DFT results

According to PET-MAD-S 1.6+D3(BJ) (machine-learned potential), indium aluminum gallium nitride (In₂AlGa₃N₆) (space group Pm) has a cell volume V of 148.3 Å³ and a number of formula units Z of 1.

At the PBEsol level, molybdenum technetium boride (MoTc₂B₂) (space group C2/m) shows a cell volume (Z = 4) of 215.4 Å³.

According to MACE-MPA-0+D3(BJ) (machine-learned potential), WSSe (space group Cm) has a cell volume V (12 atoms) of 229.1 Å³ and a volume per atom of 19.09 Å³.

At the PBEsol level, KCaBN₂ (space group I4̄m2) shows a volume of the conventional unit cell of 201.7 Å³ and a number of atoms in the cell of 10.

At the r2SCAN level, silver bismuth aluminum sulfide (Ag₂BiAlS₄) (space group Pmn2₁) shows a unit cell volume of 382.1 Å³ and a number of formula units Z of 2.

At the r2SCAN level, FePt4ZnGa2 (space group P4/mmm) shows a unit cell volume of 115.6 Å³ and a number of atoms in the cell of 8.

According to WC, ScCo₂Ga₃ intermetallic (space group Cmcm) has a unit cell volume of 348.3 Å³, a number of formula units Z of 4 and a volume per atom of 14.51 Å³.

According to PBE, zinc-blende beryllium selenide (space group F4̄3m) has a unit-cell volume (Z = 4) of 138.8 Å³.